## YbRh₆P₄ (space group P-6, hexagonal)
r2SCAN results
calculated energy band gap: 0.00 eV